orthorhombic Na2TiCl4 (sodium titanium chloride) [Pbam] | r²SCAN+U | isochoric heat capacity (50 K) 53.2 J/(mol K) | isochoric heat capacity (100 K) 115.5 J/(mol K) | isochoric heat capacity (200 K) 155.4 J/(mol K) | isochoric heat capacity (298 K) 165.2 J/(mol K) | isochoric heat capacity (600 K) 172.2 J/(mol K) | isochoric heat capacity (1000 K) 173.6 J/(mol K)
tetragonal BaZn2P2 (barium zinc phosphide) [I4/mmm] | r²SCAN | isochoric heat capacity (50 K) 43.0 J/(mol K) | isochoric heat capacity (100 K) 80.0 J/(mol K) | isochoric heat capacity (200 K) 109.0 J/(mol K) | isochoric heat capacity (298 K) 117.0 J/(mol K) | isochoric heat capacity (600 K) 122.5 J/(mol K) | isochoric heat capacity (1000 K) 124.0 J/(mol K)
triclinic Ca2Co3O8 (calcium cobalt oxide) [P-1] | r²SCAN+U | isochoric heat capacity (50 K) 17 J/(mol K) | isochoric heat capacity (100 K) 69 J/(mol K) | isochoric heat capacity (200 K) 170 J/(mol K) | isochoric heat capacity (298 K) 233 J/(mol K) | isochoric heat capacity (600 K) 296 J/(mol K) | isochoric heat capacity (1000 K) 313 J/(mol K)
Ag2C2O5 [P1] | r²SCAN | isochoric heat capacity (50 K) 56.7 J/(mol K) | isochoric heat capacity (100 K) 93.6 J/(mol K) | isochoric heat capacity (200 K) 126.0 J/(mol K) | isochoric heat capacity (298 K) 147.6 J/(mol K) | isochoric heat capacity (600 K) 188.1 J/(mol K) | isochoric heat capacity (1000 K) 207.9 J/(mol K)